First-principles data

According to MACE-MPA-0 (machine-learned potential), ZrAl₂PbO₆ (Imm2, #44) has a cell volume V of 219.7 Å³ and a number of atoms in the cell of 20.